DFT results

According to EAM (force field), Co5Pt4 (I4/mmm) has a volume of the conventional unit cell (18 atoms) of 228.1 Å³.
According to DFT (PBEsol), orthorhombic SrAu2Ga2 (No. 70) has a volume of the conventional unit cell (40 atoms) of 886.6 Å³.